DFT results

With r²SCAN, we obtain for CsPaWO₆ (cesium protactinium tungsten oxide) (Imma) an energy above hull (E_hull) of 27 meV atom⁻¹, an E_coh per atom of 6.50 eV per atom, a ρ of 6.67 g/cm³ and a ΔH_f (incl. SOC) of -2.940 eV per atom.
Calculations on Sn(SO₄)₂·2H₂O (P2₁/c) with r²SCAN+rVV10 yield an energy above hull (E_hull) of 0.0 meV atom⁻¹, an E_coh per atom of 4.18 eV per atom, a ρ of 3.23 g/cm³ and a ΔH_f (incl. SOC) of -1.389 eV per atom.
Calculations on Li₂CuPdO₄ (lithium copper palladium oxide) (P2/m) with r²SCAN yield an energy above hull (E_hull) of 41 meV atom⁻¹, an E_coh per atom of 4.05 eV per atom and a ρ of 5.44 g/cm³.
With r²SCAN+rVV10, we obtain for K2LiAgCl4 (Imma) an energy above hull (E_hull) of 51 meV atom⁻¹, an E_coh per atom of 3.28 eV per atom and a ρ of 2.90 g/cm³.
With r²SCAN+U, we obtain for Al2 Ge1 Ni1 O6 (R3) an energy above hull (E_hull) of 38 meV atom⁻¹ and a ρ of 5.18 g/cm³.
With r²SCAN, we obtain for Rb2ClF6 (I4/mmm) an energy above hull (E_hull) of 32 meV atom⁻¹, an E_coh per atom of 2.59 eV per atom and a ρ of 3.37 g/cm³.
Calculations on TlBiCoCl6 (P312) with r²SCAN+U+rVV10 yield an energy above hull (E_hull) of 48 meV atom⁻¹, a ρ of 4.27 g/cm³ and a ΔH_f (incl. SOC) of -1.027 eV per atom.
Calculations on C6 Cs2 Fe1 N6 Yb1 (Fm3̄m) with r²SCAN yield an energy above hull (E_hull) of 0.0 meV atom⁻¹, an E_coh per atom of 5.61 eV per atom, a ρ of 3.41 g/cm³ and a ΔH_f (incl. SOC) of -0.449 eV per atom.
Calculations on C₁₃H₁₄N₂ (P1̄) with r²SCAN+rVV10 yield an energy above hull (E_hull) of 135 meV atom⁻¹, an E_coh per atom of 4.97 eV per atom and a ρ of 1.26 g/cm³.
With r²SCAN+rVV10, we obtain for Cs1 Po2 U1 (P6₃/mmc) an energy above hull (E_hull) of 0.0 meV atom⁻¹, an E_coh per atom of 3.91 eV per atom, a ρ of 7.45 g/cm³ and a ΔH_f (incl. SOC) of -0.869 eV per atom.
Calculations on SrCaCoO₄ (strontium calcium cobalt oxide) (P1̄) with r²SCAN+U yield an energy above hull (E_hull) of 92 meV atom⁻¹ and a ρ of 4.04 g/cm³.
Calculations on Ruddlesden–Popper SrPr₂Al₂O₇ with r²SCAN (remark: 4f levels left out) yield an energy above hull (E_hull) of 0.0 meV atom⁻¹ and a ρ of 6.25 g/cm³.
With r²SCAN, we obtain for monoclinic GaAlO₃ (C2/m) an energy above hull (E_hull) of 2 meV atom⁻¹, an E_coh per atom of 5.69 eV per atom and a ρ of 4.89 g/cm³.
With r²SCAN+U, we obtain for Mg₂ScMoO₆ (magnesium scandium molybdenum oxide) (P1) an energy above hull (E_hull) of 50 meV atom⁻¹ and a ρ of 4.36 g/cm³.
With r²SCAN, we obtain for Sr2MgWO6 (I4/m) an energy above hull (E_hull) of 0.0 meV atom⁻¹, an E_coh per atom of 6.05 eV per atom, a ρ of 6.44 g/cm³ and a ΔH_f (incl. SOC) of -3.013 eV per atom.
With r²SCAN+U, we obtain for Li2NiNpO6 (P1) an energy above hull (E_hull) of 114 meV atom⁻¹, a ρ of 6.43 g/cm³ and a ΔH_f (incl. SOC) of -2.183 eV per atom.
With r²SCAN, we obtain for scandium carbodiimide (C2/m) an energy above hull (E_hull) of 66 meV atom⁻¹, an E_coh per atom of 6.22 eV per atom and a ρ of 2.90 g/cm³.
With r²SCAN, we obtain for GaAl₃N₄ (gallium aluminum nitride) (Pm) an energy above hull (E_hull) of 4 meV atom⁻¹, an E_coh per atom of 5.48 eV per atom and a ρ of 4.03 g/cm³.
With r²SCAN, we obtain for alpha-CdSO4 (Pmn21) an energy above hull (E_hull) of 0.0 meV atom⁻¹, an E_coh per atom of 4.10 eV per atom and a ρ of 4.71 g/cm³. In the lab, it shows a density of 4.691 g/cm³ (given as specific gravity).
With r²SCAN+rVV10, we obtain for CdGaAlTe₄ (cadmium gallium aluminum telluride) (I4̄) an energy above hull (E_hull) of 0.0 meV atom⁻¹, an E_coh per atom of 3.09 eV per atom, a ρ of 5.32 g/cm³ and a ΔH_f (incl. SOC) of -0.490 eV per atom.
With r²SCAN, we obtain for Ge1 La4 Si1 (C2/c) an energy above hull (E_hull) of 75 meV atom⁻¹, an E_coh per atom of 4.66 eV per atom and a ρ of 6.01 g/cm³.
Calculations on NaCa₂CrCl₈ (sodium calcium chromium chloride) (P2/m) with r²SCAN+U+rVV10 yield an energy above hull (E_hull) of 54 meV atom⁻¹ and a ρ of 2.46 g/cm³.
With r²SCAN, we obtain for Ca₂Zr₃O₈ (calcium zirconium oxide) (C2/m) an energy above hull (E_hull) of 59 meV atom⁻¹, an E_coh per atom of 6.95 eV per atom and a ρ of 4.30 g/cm³.
Calculations on Ga1 P1 Se4 (P4̄2c) with r²SCAN+rVV10 yield an energy above hull (E_hull) of 13 meV atom⁻¹, an E_coh per atom of 3.23 eV per atom and a ρ of 4.19 g/cm³.
With r²SCAN+rVV10, we obtain for AgScNpSe4 (Imma) an energy above hull (E_hull) of 32 meV atom⁻¹, an E_coh per atom of 4.71 eV per atom, a ρ of 6.32 g/cm³ and a ΔH_f (incl. SOC) of -1.400 eV per atom.
With r²SCAN, we obtain for tetragonal magnesium cobalt hydride an energy above hull (E_hull) of 0.0 meV atom⁻¹, an E_coh per atom of 2.78 eV per atom and a ρ of 2.93 g/cm³. Experiment gives it a density of 2.882 g/cm³.
With r²SCAN, we obtain for RbLaBe₂F₈ (rubidium lanthanum beryllium fluoride) (R3̄) an energy above hull (E_hull) of 69 meV atom⁻¹, an E_coh per atom of 5.33 eV per atom and a ρ of 3.77 g/cm³.
Calculations on Tl3ScNp2Te6 (C2/m) with r²SCAN+rVV10 yield an energy above hull (E_hull) of 8 meV atom⁻¹, an E_coh per atom of 4.04 eV per atom, a ρ of 7.68 g/cm³ and a ΔH_f (incl. SOC) of -0.958 eV per atom.
With r²SCAN, we obtain for Ba₃La₄O₉ (barium lanthanum oxide) (R3) an energy above hull (E_hull) of 55 meV atom⁻¹, an E_coh per atom of 6.26 eV per atom and a ρ of 5.83 g/cm³.
Calculations on C₂₆H₃₆CoN₂O₁₄ (P1̄) with r²SCAN+rVV10 yield an energy above hull (E_hull) of 146 meV atom⁻¹, an E_coh per atom of 4.76 eV per atom and a ρ of 1.62 g/cm³.
With r²SCAN+rVV10, we obtain for K2CdTe2 (Ibam) an energy above hull (E_hull) of 0.0 meV atom⁻¹, an E_coh per atom of 2.66 eV per atom, a ρ of 3.96 g/cm³ and a ΔH_f (incl. SOC) of -1.020 eV per atom.
With r²SCAN, we obtain for Ba3La2Ti2Nb2O15 (P-3m1) an energy above hull (E_hull) of 28 meV atom⁻¹, an E_coh per atom of 6.66 eV per atom and a ρ of 6.24 g/cm³.